Simulation summary

compound & space group & theory & result \\
\hline
GdMgNi3Pt & R3m, rhombohedral & r2SCAN+rVV10 & density 10.25 g/cm³; energy above competing phases 5 meV/atom; cohesive energy 5.02 eV/atom; states at Fermi level 0.51 per eV per atom \\
CsCl-type LuPd & Pm-3m, cubic & DFT (r2SCAN) & phonon-limited resistivity at 300 K along the best direction in r2SCAN 7.96 μΩ cm; ratio of the highest to the lowest resistivity by direction in r2SCAN 1; phonon-limited resistivity at 77 K by Ziman's formula in r2SCAN 1.73 μΩ cm; rise of the phonon-limited resistivity with temperature at 300 K in r2SCAN 0.34 % per K; Drude lifetime of the electrons at 300 K 12.0 fs; plasma energy in r2SCAN 7.15 eV \\